Calculated properties

orthorhombic SiTe [Cmc2$_1$, orthorhombic] / r2SCAN+rVV10 / volume of the unit cell 229.4 Å³ / number of formula units Z 4
Zr2NbN3 [C2/c] / MACE-MPA-0 (machine-learned potential) / unit cell volume (Z = 4) 284.2 Å³
orthorhombic TaCoNiCu [Pmmm, orthorhombic] / PET-OMat-S (machine-learned potential) / unit-cell volume 50.46 Å³ / number of atoms in the cell 4 / volume per atom 12.61 Å³
monoclinic LiTlHPO$_3$ [C2, monoclinic] / r2SCAN+rVV10 / conventional cell volume (Z = 4) 377.7 Å³
tetragonal Ta$_2$Ge [I4/mcm, tetragonal] / HSE06 / cell volume V (Z = 4) 200.4 Å³ / volume per atom 16.70 Å³
monoclinic Nb$_2$VSe$_4$ [C2/m, monoclinic] / r²SCAN (remark: not the ground state) / unit cell volume (Z = 2) 278.8 Å³
W2IrPt [Pmm2] / PET-OMat-S (machine-learned potential) / unit cell volume 61.39 Å³ / number of atoms in the cell 4
double perovskite Sr$_2$CoOsO$_6$ [I4/m, tetragonal] / BEEF-vdW / unit cell volume 252.4 Å³ / number of formula units Z 2
SrCdAgSn2 [I-4m2] / r2SCAN+D3(BJ) / unit cell volume 262.1 Å³ / number of formula units Z 2 / volume per atom 26.21 Å³
K2MgCdSb2 [P-4m2] / PET-OMAD-S (machine-learned potential) / unit cell volume 185.2 Å³ / number of formula units Z 1 / volume per atom 30.87 Å³
cubic CsNa$_2$P [Fm$\bar{3}$m, cubic] / GGA-PBEsol / cell volume (16 atoms) 424.7 Å³ / volume per atom 26.54 Å³
hexagonal ScCo$_6$Sn$_6$ [P6/mmm, hexagonal] / r²SCAN / unit-cell volume 212.0 Å³ / number of atoms in the cell 13